HSE06+D3(BJ) gives Sb₄Se₄BrCl₃ (Cm) (remark: doubtful: it includes the strain energy of another functional's geometry) a mixing energy relative to SbSeCl and SbSeBr in the P63mc structure of 1.016 meV per atom.